Simulation summary

Within r²SCAN with HSE06 band edges, a substitutional Si impurity at the N site in Ba$_2$VN$_3$ [Cmce] (site 8f at 0 0.1 0.37) is found to have a photoluminescence linewidth at 300 K for recombination of a valence-band hole with the defect in charge state -1 of 0.36 eV.
CaCr$_2$(P$_2$O$_7$)$_2$ [P1] was studied in r²SCAN+U, where its elastic stiffness constant C$_{44}$ equals 46.9 GPa, its elastic stiffness constant C$_{55}$ equals 66.5 GPa, its elastic stiffness constant C$_{66}$ equals 40.8 GPa, its elastic stiffness constant C$_{14}$ equals -4.2 GPa, its elastic stiffness constant C$_{15}$ equals 1.7 GPa and its elastic stiffness constant C$_{16}$ equals 7.7 GPa.
Y2ScRhPd2Sn3 [Amm2] was studied in r2SCAN meta-GGA, where its absorption cross section per particle volume (C$_{abs}$/V) for a small sphere immersed in water, 400 to 700 nm equals 12 μm²/μm³ and its absorption cross section per particle volume (C$_{abs}$/V) for a small sphere immersed in water, 700 to 1350 nm equals 3.9 μm²/μm³.
CrV$_2$O$_6$ [C2] was studied in r²SCAN+U, where its magnetic moment equals 0.4 Bohr magnetons per atom.
Within r2SCAN meta-GGA, BaCu$_3$GaS$_4$ [P3$_2$21] is found to have a ⟨q$_{Bader}$⟩(Ba) of 1.48 e, a ⟨q$_{Bader}$⟩(Cu) of 0.46 e, a ⟨q$_{Bader}$⟩(Ga) of 1.29 e and a ⟨q$_{Bader}$⟩(S) of -1.04 e.
Within r2SCAN meta-GGA, Sc$_4$Cu$_2$AgAl [R$\bar{3}$m] is found to have an electronic density of states at the Fermi level N(E$_F$) of 0.68 per eV per atom.
WPtCu [P-6m2] was studied in PET-OMAD-S (machine-learned potential), where its enthalpy of formation equals 0.0 eV per atom.
Within HSE06 with spin–orbit coupling, FeB-type hafnium monosilicide is found to have a Seebeck coefficient S$_c$ of the undoped material at 300 K of -25 μV K⁻¹, a Seebeck coefficient S$_c$ of the undoped material at 600 K of -40 μV K⁻¹ and a Seebeck coefficient S$_c$ of the undoped material at 900 K of -47 μV K⁻¹.
KNa2Sn2Br7 [Imm2] was studied in r²SCAN+rVV10 shifted to the HSE06 gap, where its zero-frequency electronic refractive index equals 2.27, its electronic contribution to the dielectric constant equals 5.16, its real refractive index (589 nm) equals 2.50, its Δn(λ → ∞) equals 0.266, its 589 nm birefringence equals 0.298 and its threshold energy for direct absorption of 1 per micrometer equals 1.52 eV.
nickel trifluoride [C2] was studied in r²SCAN+U shifted to the HSE06 gap, where its calculated optical absorption onset relative to E$_g$ equals 0.00 eV, its threshold energy for direct absorption of 10 per micrometer equals 2.45 eV, its absorption coefficient at 589 nm from direct transitions equals 0.00 per μm and its maximum theoretical PV efficiency for a 0.5-micrometer-thick absorber (direct absorption only) equals 20.4 %.
K$_4$ThSe$_4$ [C2/m] was studied in DFT (PBEsol), where its static relative permittivity equals 8.
Within r²SCAN+rVV10, Ba$_2$Ca$_2$P$_2$O [I4/mmm] (at 600 K) is found to have a lattice thermal conductivity along the a axis of 2.5 W/(m·K), a b-direction phonon thermal conductivity k$_{ph}$ of 2.5 W/(m·K) and a lattice part of the thermal conductivity along c of 1.5 W/(m·K).
Within r2SCAN meta-GGA, Fe$_2$Ni$_3$Ir$_2$ [C2/m] is found to have a shear modulus of 99.7 GPa, an elastic modulus of 262 GPa, a Poisson's coefficient ν of 0.31, a density ρ of 13.1 g/cc, a bulk modulus (K) of 235 GPa and a Ranganathan–Ostoja-Starzewski anisotropy index of 0.90.
Within r2SCAN meta-GGA, cubic Laves phase LuCo$_2$ is found to have an ε$_2$ at 3 eV excluding the intraband (Drude) term of 12 and an ε$_2$ at 5 eV excluding the intraband (Drude) term of 7.0.
Rb$_2$Te$_3$ [Immm] was studied in HSE06 hybrid DFT, where its calculated smallest valence-to-conduction band separation at the same k-point equals 1.30 eV.
CaMg$_3$Pd [Pnma] was studied in r2SCAN meta-GGA, where its spectral width of the indefinite-permittivity range equals 0.00 eV and its mean imaginary part of the interband dielectric function from 800 to 2500 nm equals 44.
Within r²SCAN+rVV10, BiSF [P3m1] is found to have a Bi 6s PDOS per atom integrated over occupied states of 1.9, a normalized first moment of the occupied Bi 6s projected density of states about the VBM of -9.18 eV, a Bi 6p PDOS per atom integrated over occupied states of 1.6, a normalized first moment of the occupied Bi 6p projected density of states about the VBM of -3.21 eV, a S 3p PDOS per atom integrated over occupied states of 4.6 and a normalized first moment of the occupied S 3p projected density of states about the VBM of -1.57 eV.
Within HSE06 hybrid DFT, C$_{12}$H$_{11}$BrO$_2$ [P2$_1$] is found to have a calculated bandgap of 4.3 eV.
HgGaSbTe [R3m] was studied in r²SCAN+rVV10, where its real part of the dielectric constant at a wavelength of 633 nm equals 11 and its imaginary part of the dielectric constant at a wavelength of 633 nm equals 14.
Bi$_2$Nb$_3$S$_6$ [P6$_3$/mcm] was studied in r2SCAN meta-GGA, where its bare Drude plasma energy equals 2.47 eV, its lowest bare plasma energy over all polarisations equals 2.25 eV, its position of the lowest plasmon resonance equals 4.08 eV, its transparency window width above the plasmon energy equals 0.00 eV, its percentage of solar radiation absorbed by an opaque slab equals 62 % and its visible light transmittance of a 10 nm film equals 40 %.
Within r²SCAN+rVV10, Rb$_3$Dy$_3$ZrS$_8$ [R$\bar{3}$m] is found to have a distance between the nearest zirconium and sulfur atoms of 2.60 Å, a distance between the nearest dysprosium and sulfur atoms of 2.72 Å and a distance between the nearest rubidium and sulfur atoms of 3.29 Å.
Within r2SCAN meta-GGA, K$_3$ScNb$_2$O$_8$ [P$\bar{3}$m1] is found to have an energy above the hull (EAH) of 40 meV per atom, an E$_{coh}$ of 5.83 eV per atom and a density ρ of 3.46 g/cc.
ordered Ta$_{0.25}$Nb$_{0.75}$Co$_2$Al [Pm$\bar{3}$m] was studied in MACE-MPA-0 (machine-learned potential), where its enthalpy of formation equals -0.4 eV per atom.
A substitutional Cl impurity at the O site in Lu$_2$ZrO$_5$ [Cmcm] (site 8f at 0 0.05 0.62, in the growth that favours it most) was studied in r²SCAN with HSE06 band edges, where its formation energy in the +1 charge state with the Fermi level at the valence band maximum equals -2.94 eV, its formation energy in the 0 charge state with the Fermi level at the valence band maximum equals 1.62 eV and its formation energy in the -1 charge state with the Fermi level at the valence band maximum equals 6.77 eV.
A substitutional Ti impurity at the Al site in WZ aluminum arsenide was studied in r²SCAN with HSE06 band edges, where its E(+/0) - E$_{VBM}$ equals 0.91 eV, its E$_{CBM}$ - E(+/0) equals 1.49 eV, its E(0/−) - E$_{VBM}$ equals 1.70 eV and its E$_{CBM}$ - E(0/−) equals 0.70 eV.
Within r2SCAN meta-GGA, MnIrPdAl [I$\bar{4}$m2] is found to have a shear modulus of 81.3 GPa, an elastic modulus of 214 GPa, a Poisson's coefficient ν of 0.32, a density ρ of 11.2 g/cc, a bulk modulus (K) of 196 GPa and a Ranganathan–Ostoja-Starzewski anisotropy index of 1.3.
C14H10O6U [C2/m] was studied in r²SCAN+rVV10 shifted to the HSE06 gap, where its RI at 589 nm (vibration direction 19° from a) equals 1.62, its index of refraction at 589 nm for light polarized 27° from the c-axis equals 1.97 and its RI at 589 nm (along b) equals 2.00.
YSc$_6$InN$_8$ [R3m] was studied in r2SCAN meta-GGA, where its a equals 3.237 Å and its cell length c equals 63.13 Å.
Within r²SCAN+rVV10 with HSE06 band edges, a substitutional Sn impurity at the In site in AgIn$_2$PSe$_2$ [I$\bar{4}$m2] (in the growth that favours it most) is found to have a formation energy (E$_F$ = E$_g$/2) of 0.55 eV.
C$_{20}$H$_{40}$CuN$_6$O$_6$ [P$\bar{1}$] was studied in r²SCAN+rVV10, where its ⟨q$_{Bader}$⟩(N) equals -0.44 e, its ⟨q$_{Bader}$⟩(H) equals 0.06 e, its ⟨q$_{Bader}$⟩(Cu) equals 1.06 e, its ⟨q$_{Bader}$⟩(C) equals 0.13 e and its ⟨q$_{Bader}$⟩(O) equals -0.59 e.
Within r²SCAN with HSE06 band edges, the divanadium carbide/InGaAs$_2$(001) interface (remark: this method failed its lab check) is found to have an n-type Schottky barrier of -0.17 eV and a p-type Schottky barrier of 0.69 eV.
Zr$_4$CNS$_2$ [P$\bar{3}$m1] was studied in r2SCAN meta-GGA, where its average QTAIM atomic volume of Zr equals 12.8 Å3, its average QTAIM atomic volume of C equals 15.0 Å3, its average QTAIM atomic volume of N equals 12.9 Å3 and its average QTAIM atomic volume of S equals 21.4 Å3.